Computed values

Within r²SCAN+SOC, HfInS<sub>2</sub> (R-3m) (remark: doubtful: it includes the strain energy of another functional's geometry) is found to have a ΔE<sub>f</sub> of -1.32 eV atom⁻¹.